Calculated properties

1. tetragonal Bi₂DyIO₄ [P4/mmm], Sn-for-Bi substitution, in the growth limit that most favours this defect: r2SCAN with HSE06 band edges formation energy ΔEf with the Fermi level at the center of the bandgap 1.60 eV
2. trigonal CuS₂Sc [P3m1], Cl-for-S substitution, 1a site (0, 0, 0.62), most favorable growth conditions for the defect: r2SCAN with HSE06 band edges formation energy ΔEf with the Fermi level at the center of the bandgap 0.76 eV
3. monoclinic PSbSr₂Zn [P2₁/m], Zn vacancy, in the growth limit that most favours this defect: r2SCAN+rVV10 with HSE06 band edges (remark: further charges may be stable) formation energy ΔEf with the Fermi level at the center of the bandgap 1.28 eV
4. tetragonal Al₂GeSe [I4̄2d], Ho-for-Al substitution, in the growth limit that most favours this defect: r2SCAN with HSE06 band edges formation energy ΔEf with the Fermi level at the center of the bandgap 2.16 eV
5. hexagonal AgDy₃GeS₇ [P6₃], Fe-for-Dy substitution, in the growth limit that most favours this defect: r2SCAN with HSE06 band edges formation energy ΔEf with the Fermi level at the center of the bandgap 1.19 eV
6. tetragonal BeO [P4₂/mnm], Be vacancy, in the growth limit that most favours this defect: r2SCAN with HSE06 band edges formation energy ΔEf with the Fermi level at the center of the bandgap 0.17 eV
7. rock-salt BaSe [Fm3̄m], La-for-Ba substitution, in the growth limit that most favours this defect: r2SCAN+rVV10 with HSE06 band edges formation energy ΔEf with the Fermi level at the center of the bandgap -1.00 eV
8. rhombohedral S₂Sn [R3̄m], Ni-for-Sn substitution, 6c site (0, 0, 0.44), most favorable growth conditions for this defect: r2SCAN+rVV10 with HSE06 band edges (remark: further charges may be stable) formation energy ΔEf with the Fermi level at the center of the bandgap 0.99 eV
9. moganite (O₂Si), As-for-Si substitution, 8f site at (0.17, 0.25, 0.15), most favorable growth conditions for the defect: r2SCAN with HSE06 band edges formation energy ΔEf with the Fermi level at the center of the bandgap 1.62 eV
10. tetragonal Cd₂GeP₄Sn [I4̄], C-for-P substitution, in the growth limit that most favours this defect: r2SCAN with HSE06 band edges formation energy ΔEf with the Fermi level at the center of the bandgap 2.55 eV
11. leiteite (As₂O₄Zn), As-on-Zn antisite, in the growth limit that most favours this defect: r2SCAN+rVV10 with HSE06 band edges (remark: further charges may be stable) formation energy ΔEf with the Fermi level at the center of the bandgap 1.79 eV
12. tetragonal GeN₄SiZn₂ [I4̄], P-for-Si substitution, in equilibrium with the host's decomposition products: r2SCAN with HSE06 band edges formation energy ΔEf with the Fermi level at the center of the bandgap -0.26 eV
13. okayamalite (B₂Ca₂O₇Si), Al-for-Si substitution, in the growth limit that most favours this defect: r2SCAN with HSE06 band edges (remark: further charges may be stable) formation energy ΔEf with the Fermi level at the center of the bandgap -0.86 eV
14. cubic AlAs₈In₇ [F4̄3m], C-for-As substitution, 16e site at (0.88, 0.88, 0.88), most favorable growth conditions for the defect: r2SCAN+rVV10 with HSE06 band edges formation energy ΔEf with the Fermi level at the center of the bandgap 2.45 eV
15. monoclinic BSe₃Tl₃ [P2₁/m], Br-for-Se substitution, 4f (0.25, 0.58, 0.17), growth limit minimizing the defect's ΔHf: r2SCAN+rVV10 with HSE06 band edges formation energy ΔEf with the Fermi level at the center of the bandgap 1.10 eV
16. cubic BiCoSe [P2₁3], Cl-for-Se substitution, in the growth limit that most favours this defect: r2SCAN with HSE06 band edges formation energy ΔEf with the Fermi level at the center of the bandgap 1.01 eV
17. orthorhombic BaO₃Ti [C222₁], Ti vacancy, 8c site (0.02, 0.33, 0.85), most favorable growth conditions for this defect: r2SCAN with HSE06 band edges (remark: further charges may be stable) formation energy ΔEf with the Fermi level at the center of the bandgap 1.08 eV
18. orthorhombic CuSe₃ThTl [Cmcm], Mg-for-Cu substitution, in the growth limit that most favours this defect: r2SCAN+rVV10 with HSE06 band edges (remark: further charges may be stable) formation energy ΔEf with the Fermi level at the center of the bandgap 0.94 eV
19. ZrCuSiAs-type AsLaOZn, Ni-for-Zn substitution, in the growth limit that most favours this defect: r2SCAN with HSE06 band edges formation energy ΔEf with the Fermi level at the center of the bandgap 0.57 eV
20. orthorhombic HgMg₃S₄ [Pmn2₁], Co-for-Mg substitution, 2a site (0, 0.17, 0), most favorable growth conditions for the defect: r2SCAN with HSE06 band edges formation energy ΔEf with the Fermi level at the center of the bandgap 0.27 eV
21. monoclinic P₂Se₆Sn₂ [P2₁/c], F-for-Se substitution, 4e site at (0.1, 0.19, 0.94), most favorable growth conditions for the defect: r2SCAN+rVV10 with HSE06 band edges (remark: further charges may be stable) formation energy ΔEf with the Fermi level at the center of the bandgap 0.80 eV
22. InGaAlSb3 [Imm2], Sn on In's site, in the growth that favours it most: r2SCAN+rVV10 with HSE06 band edges formation energy ΔEf with the Fermi level at the center of the bandgap 0.30 eV
23. rhombohedral Cd₄MgS₅ [R3m], H interstitial defect, in the growth limit that most favours this defect: r2SCAN+rVV10 with HSE06 band edges formation energy ΔEf with the Fermi level at the center of the bandgap 1.40 eV
24. cubic OSZr [P2₁3], Cl-for-O substitution, in the growth limit that most favours this defect: r2SCAN with HSE06 band edges formation energy ΔEf with the Fermi level at the center of the bandgap 1.46 eV
25. monoclinic Ag₂In₂STe₃ [C2], In vacancy, in the growth limit that most favours this defect: r2SCAN+rVV10 with HSE06 band edges (remark: further charges may be stable) formation energy ΔEf with the Fermi level at the center of the bandgap 1.63 eV
26. tetragonal F₂O₃Sr₂Ti [P4/nmm], O vacancy, 4f (0.75, 0.25, 0.29), growth limit minimizing the defect's ΔHf: r2SCAN with HSE06 band edges (remark: further charges may be stable) formation energy ΔEf with the Fermi level at the center of the bandgap -0.97 eV
27. ZnMoTeO6 [P21212], N on O's site, site 4c at 0.24 0.18 0.21, in the growth that favours it most: r2SCAN+rVV10 with HSE06 band edges (remark: further charges may be stable) formation energy ΔEf with the Fermi level at the center of the bandgap 3.18 eV
28. pyrite-type MgSe2 [Pa-3], I on Se's site, in the growth that favours it most: r2SCAN with HSE06 band edges formation energy ΔEf with the Fermi level at the center of the bandgap 2.08 eV
29. monoclinic AgHfKSeTe₂ [P2₁/m], Ni-for-Hf substitution, in the growth limit that most favours this defect: r2SCAN+rVV10 with HSE06 band edges (remark: further charges may be stable) formation energy ΔEf with the Fermi level at the center of the bandgap 1.17 eV
30. monoclinic BiO₂ [C2/c], F-for-O substitution, Wyckoff position 8f (0.18, 0.44, 0.66), chemical potentials set by the host's decomposition products: r2SCAN with HSE06 band edges (remark: further charges may be stable) formation energy ΔEf with the Fermi level at the center of the bandgap 0.01 eV
31. monoclinic GeIrSe [P2₁], Ge vacancy, 2a site (0.15, 0, 0.13), most favorable growth conditions for the defect: r2SCAN with HSE06 band edges (remark: further charges may be stable) formation energy ΔEf with the Fermi level at the center of the bandgap 2.81 eV
32. Ag6SiO4(SeO4) [I41/amd], Al on Si's site, in equilibrium with the phases into which the crystal would decompose: r2SCAN with HSE06 band edges formation energy ΔEf with the Fermi level at the center of the bandgap 1.29 eV